DFT results

DFT (r2SCAN) run on CaGaAl [Pnma] finished: mean interband ε2 from 800 to 2500 nm = 27
DFT (r2SCAN) run on Pd8GaTe2 [Immm] finished: mean interband ε2 from 800 to 2500 nm = 38
r2SCAN+rVV10 run on LaIn2SnTe4 [P2/m] finished: mean interband ε2 from 800 to 2500 nm = 9.6
DFT (r2SCAN) run on Ti2ZnGe3 [Amm2] finished: mean interband ε2 from 800 to 2500 nm = 29
DFT (r2SCAN) run on CaRuRhB2 [I-4m2] finished: mean interband ε2 from 800 to 2500 nm = 3.4
DFT (r2SCAN) run on Mg3Pd2Pt2 [C2/m] finished: mean interband ε2 from 800 to 2500 nm = 34
DFT (r2SCAN) run on Ba2Pd3In [R-3m] finished: mean interband ε2 from 800 to 2500 nm = 33
DFT (r2SCAN) run on Zr3Rh2IrZn3 [P-62m] finished: mean interband ε2 from 800 to 2500 nm = 42